Within DFT (r2SCAN), Cr₃Mn₃In₂ (No. 38) is found to have a volume of the unit cell (Z = 2) of 268.6 Å³.
Within HSEsol, Li₆TlSn₈Br₂₄ (No. 2) is found to have a volume of the unit cell (Z = 2) of 2388 Å³.
Within DFT (PBEsol), CuAu-ordered CuGaSe₂ is found to have a volume of the unit cell of 85.92 Å³ and a number of formula units Z of 1.
LaPdGe (No. 44) was studied in DFT (r2SCAN), where its volume of the unit cell (Z = 12) equals 797.0 Å³.
Within DFT (r2SCAN), Rh₂Pd₃Pt₃ (No. 21) is found to have a volume of the unit cell of 235.6 Å³, a number of atoms in the cell of 16 and a volume per atom of 14.72 Å³.
Within PET-OMat-S (machine-learned potential), Cs₂NaYCl₆ (No. 225) is found to have a volume of the unit cell (40 atoms) of 1296 Å³.
Within DFT (r2SCAN), LaCu₂Al₄Si (No. 25) is found to have a volume of the unit cell of 141.8 Å³ and a number of atoms in the cell of 8.
Sr₂Pr₂Fe₄O₁₁ (No. 65) was studied in PBE+U, where its volume of the unit cell equals 487.2 Å³, its number of formula units Z equals 2 and its volume per atom equals 12.82 Å³.
Within HSEsol, Ba₁₂Zn₁₁Zr₂SnS₂₈ (No. 42) is found to have a volume of the unit cell (Z = 4) of 5212 Å³.
Within r2SCAN+rVV10, Y₄In₄O₁₁ (No. 1) is found to have a volume of the unit cell of 253.7 Å³ and a number of formula units Z of 1.
Within DFT (r2SCAN), Mn₂RuRh₃Ge₂ (No. 129) is found to have a volume of the unit cell of 218.1 Å³, a number of formula units Z of 2 and a volume per atom of 13.63 Å³.
Within r2SCAN+U, Li2Fe3MoO6 (Cm) is found to have a volume of the unit cell of 233.5 Å³, a number of atoms in the cell of 24 and a volume per atom of 9.730 Å³.
Within DFT (r2SCAN), Ni₃Sn₂Sb (No. 63) is found to have a volume of the unit cell (Z = 4) of 408.2 Å³.
Within r2SCAN+rVV10, MgGaB₆ (No. 64) is found to have a volume of the unit cell (64 atoms) of 605.4 Å³.
RhPd₄Ni₄ (No. 139) was studied in DFT (PBEsol), where its volume of the unit cell (Z = 2) equals 230.1 Å³.
MnNi₂Al₃ (No. 164) was studied in DFT (r2SCAN), where its volume of the unit cell equals 75.72 Å³, its number of atoms in the cell equals 6 and its volume per atom equals 12.62 Å³.
Within MACE-MPA-0 (machine-learned potential), Ti2NbCu3 (P-6m2) is found to have a volume of the unit cell (Z = 1) of 90.16 Å³.
Within DFT (PBE), HfPt₄Cu (No. 123) is found to have a volume of the unit cell of 187.0 Å³ and a number of atoms in the cell of 12.
MoNiAu₂ (No. 99) was studied in DFT (r2SCAN), where its volume of the unit cell (4 atoms) equals 60.60 Å³ and its volume per atom equals 15.15 Å³.
Within r2SCAN+SOC, YCu3B2 (P6/mmm) is found to have a volume of the unit cell of 71.51 Å³ and a number of formula units Z of 1.
CuAg₂Zn₆ (No. 15) was studied in DFT (r2SCAN), where its volume of the unit cell (36 atoms) equals 536.8 Å³.
Within DFT (PBE), SnGe2S2O4 (P1) is found to have a volume of the unit cell (9 atoms) of 168.4 Å³.
Within DFT (r2SCAN), BaNd₂BeO₅ (No. 14) is found to have a volume of the unit cell (36 atoms) of 485.3 Å³.
Within r2SCAN+rVV10, NaCu2RuCl8 (P-1) is found to have a volume of the unit cell (Z = 1) of 265.4 Å³.